Calculated properties

[r2SCAN] SrCu2Te2O6Cl2 (P21): vibrational entropy (50 K) = 38 J/(mol K), vibrational entropy (100 K) = 114 J/(mol K), vibrational entropy (200 K) = 247 J/(mol K), vibrational entropy (298 K) = 346 J/(mol K), vibrational entropy (600 K) = 547 J/(mol K), vibrational entropy (1000 K) = 707 J/(mol K)
[r2SCAN+rVV10] VAg3Se2S2 (Cmm2): vibrational entropy (50 K) = 63.2 J/(mol K), vibrational entropy (100 K) = 130.4 J/(mol K), vibrational entropy (200 K) = 233.6 J/(mol K), vibrational entropy (298 K) = 304.8 J/(mol K), vibrational entropy (600 K) = 438.4 J/(mol K), vibrational entropy (1000 K) = 539.2 J/(mol K)
[r2SCAN] BaNd2PtO5 (P4/mbm): vibrational entropy (50 K) = 24.3 J/(mol K), vibrational entropy (100 K) = 77.4 J/(mol K), vibrational entropy (200 K) = 171.9 J/(mol K), vibrational entropy (298 K) = 242.1 J/(mol K), vibrational entropy (600 K) = 384.3 J/(mol K), vibrational entropy (1000 K) = 495.9 J/(mol K)
[r2SCAN] BeNa2Se2 (Ibam): vibrational entropy (50 K) = 18.0 J/(mol K), vibrational entropy (100 K) = 57.5 J/(mol K), vibrational entropy (200 K) = 120.0 J/(mol K), vibrational entropy (298 K) = 163.5 J/(mol K), vibrational entropy (600 K) = 246.5 J/(mol K), vibrational entropy (1000 K) = 309.0 J/(mol K)
[r2SCAN] Ti2PdBa4O10 (Cmce): vibrational entropy (50 K) = 41 J/(mol K), vibrational entropy (100 K) = 126 J/(mol K), vibrational entropy (200 K) = 284 J/(mol K), vibrational entropy (298 K) = 411 J/(mol K), vibrational entropy (600 K) = 673 J/(mol K), vibrational entropy (1000 K) = 882 J/(mol K)
[r2SCAN] ZnMgCaF6 (P-31c): vibrational entropy (50 K) = 12.6 J/(mol K), vibrational entropy (100 K) = 50.4 J/(mol K), vibrational entropy (200 K) = 136.8 J/(mol K), vibrational entropy (298 K) = 207.0 J/(mol K), vibrational entropy (600 K) = 350.1 J/(mol K), vibrational entropy (1000 K) = 461.7 J/(mol K)
[r2SCAN] Y(SeO3)2 (P21/c): vibrational entropy (50 K) = 18.0 J/(mol K), vibrational entropy (100 K) = 58.5 J/(mol K), vibrational entropy (200 K) = 136.8 J/(mol K), vibrational entropy (298 K) = 198.9 J/(mol K), vibrational entropy (600 K) = 333.0 J/(mol K), vibrational entropy (1000 K) = 441.9 J/(mol K)
[r2SCAN] RhSr8Si2O14 (C2): vibrational entropy (50 K) = 52 J/(mol K), vibrational entropy (100 K) = 178 J/(mol K), vibrational entropy (200 K) = 408 J/(mol K), vibrational entropy (298 K) = 590 J/(mol K), vibrational entropy (600 K) = 968 J/(mol K), vibrational entropy (1000 K) = 1272 J/(mol K)
[r2SCAN] CuTi2O5 (C2/c): vibrational entropy (50 K) = 5.6 J/(mol K), vibrational entropy (100 K) = 28.8 J/(mol K), vibrational entropy (200 K) = 88.0 J/(mol K), vibrational entropy (298 K) = 141.6 J/(mol K), vibrational entropy (600 K) = 260.0 J/(mol K), vibrational entropy (1000 K) = 357.6 J/(mol K)
[r2SCAN+U] AlFeF6 (R-3): vibrational entropy (50 K) = 6.4 J/(mol K), vibrational entropy (100 K) = 32.8 J/(mol K), vibrational entropy (200 K) = 97.6 J/(mol K), vibrational entropy (298 K) = 154.4 J/(mol K), vibrational entropy (600 K) = 276.0 J/(mol K), vibrational entropy (1000 K) = 373.6 J/(mol K)
[r2SCAN+rVV10] NaTbSe2 (R-3m): vibrational entropy (50 K) = 18.4 J/(mol K), vibrational entropy (100 K) = 57.2 J/(mol K), vibrational entropy (200 K) = 116.0 J/(mol K), vibrational entropy (298 K) = 153.6 J/(mol K), vibrational entropy (600 K) = 222.0 J/(mol K), vibrational entropy (1000 K) = 272.4 J/(mol K)
[r2SCAN] SnSbO4 (Cmmm): vibrational entropy (50 K) = 8.4 J/(mol K), vibrational entropy (100 K) = 31.2 J/(mol K), vibrational entropy (200 K) = 81.0 J/(mol K), vibrational entropy (298 K) = 123.6 J/(mol K), vibrational entropy (600 K) = 215.4 J/(mol K), vibrational entropy (1000 K) = 288.6 J/(mol K)
[r2SCAN+rVV10] TaSe3 (tantalum triselenide) (P21/m): vibrational entropy (50 K) = 14.0 J/(mol K), vibrational entropy (100 K) = 46.0 J/(mol K), vibrational entropy (200 K) = 100.4 J/(mol K), vibrational entropy (298 K) = 136.8 J/(mol K), vibrational entropy (600 K) = 204.8 J/(mol K), vibrational entropy (1000 K) = 255.2 J/(mol K)
[r2SCAN+rVV10] GaYBa2Te5 (Cmc21): vibrational entropy (50 K) = 79.2 J/(mol K), vibrational entropy (100 K) = 188.1 J/(mol K), vibrational entropy (200 K) = 328.5 J/(mol K), vibrational entropy (298 K) = 414.9 J/(mol K), vibrational entropy (600 K) = 569.7 J/(mol K), vibrational entropy (1000 K) = 684.0 J/(mol K)
[r2SCAN+rVV10] Ba3AlP3 (Cmce): vibrational entropy (50 K) = 39.2 J/(mol K), vibrational entropy (100 K) = 100.1 J/(mol K), vibrational entropy (200 K) = 193.2 J/(mol K), vibrational entropy (298 K) = 256.2 J/(mol K), vibrational entropy (600 K) = 373.1 J/(mol K), vibrational entropy (1000 K) = 461.3 J/(mol K)
[r2SCAN+U] NiP2O6 (nickel metaphosphate) (C2/c): vibrational entropy (50 K) = 6.3 J/(mol K), vibrational entropy (100 K) = 27.0 J/(mol K), vibrational entropy (200 K) = 81.0 J/(mol K), vibrational entropy (298 K) = 129.6 J/(mol K), vibrational entropy (600 K) = 246.6 J/(mol K), vibrational entropy (1000 K) = 349.2 J/(mol K)
[r2SCAN] BeZn3O4 (Pmn21): vibrational entropy (50 K) = 8.8 J/(mol K), vibrational entropy (100 K) = 36.0 J/(mol K), vibrational entropy (200 K) = 92.8 J/(mol K), vibrational entropy (298 K) = 144.0 J/(mol K), vibrational entropy (600 K) = 260.8 J/(mol K), vibrational entropy (1000 K) = 357.6 J/(mol K)
[r2SCAN] cubic perovskite BaNbO3 (Pm-3m): vibrational entropy (50 K) = 7.5 J/(mol K), vibrational entropy (100 K) = 28.0 J/(mol K), vibrational entropy (200 K) = 72.0 J/(mol K), vibrational entropy (298 K) = 109.0 J/(mol K), vibrational entropy (600 K) = 187.0 J/(mol K), vibrational entropy (1000 K) = 248.5 J/(mol K)
[r2SCAN+U] Mn2ZnMgO6 (R3): vibrational entropy (50 K) = 5 J/(mol K), vibrational entropy (100 K) = 26 J/(mol K), vibrational entropy (200 K) = 88 J/(mol K), vibrational entropy (298 K) = 151 J/(mol K), vibrational entropy (600 K) = 296 J/(mol K), vibrational entropy (1000 K) = 416 J/(mol K)
[r2SCAN] ZnIr5Mg2B2 (P4/mbm): vibrational entropy (50 K) = 27 J/(mol K), vibrational entropy (100 K) = 91 J/(mol K), vibrational entropy (200 K) = 203 J/(mol K), vibrational entropy (298 K) = 285 J/(mol K), vibrational entropy (600 K) = 446 J/(mol K), vibrational entropy (1000 K) = 570 J/(mol K)
[r2SCAN] wolframite-type scandium niobate (ScNbO4) (P2/c): vibrational entropy (50 K) = 4.2 J/(mol K), vibrational entropy (100 K) = 19.8 J/(mol K), vibrational entropy (200 K) = 63.6 J/(mol K), vibrational entropy (298 K) = 103.2 J/(mol K), vibrational entropy (600 K) = 192.0 J/(mol K), vibrational entropy (1000 K) = 264.6 J/(mol K)
[r2SCAN] AlCuSeS (Cc): vibrational entropy (50 K) = 13.2 J/(mol K), vibrational entropy (100 K) = 39.6 J/(mol K), vibrational entropy (200 K) = 85.6 J/(mol K), vibrational entropy (298 K) = 119.2 J/(mol K), vibrational entropy (600 K) = 184.8 J/(mol K), vibrational entropy (1000 K) = 234.8 J/(mol K)
[r2SCAN] GaTaO4 (gallium tantalate) (C2/m): vibrational entropy (50 K) = 6.0 J/(mol K), vibrational entropy (100 K) = 25.2 J/(mol K), vibrational entropy (200 K) = 71.4 J/(mol K), vibrational entropy (298 K) = 111.0 J/(mol K), vibrational entropy (600 K) = 199.2 J/(mol K), vibrational entropy (1000 K) = 271.2 J/(mol K)
[r2SCAN] Sr2V2O7 (strontium pyrovanadate) (P-1): vibrational entropy (50 K) = 20 J/(mol K), vibrational entropy (100 K) = 68 J/(mol K), vibrational entropy (200 K) = 163 J/(mol K), vibrational entropy (298 K) = 238 J/(mol K), vibrational entropy (600 K) = 399 J/(mol K), vibrational entropy (1000 K) = 532 J/(mol K)